DFT results

## EuC2 (space group #15)
r²SCAN results
formation energy per atom: -0.2 eV/atom
experimental value: EuC2 (phase not stated): formation enthalpy = -0.132 eV/atom (298 K)

## CrRh (space group #38)
LDA results
remark: doubtful: it includes the strain energy of another functional's geometry
formation energy per atom: -0.1 eV/atom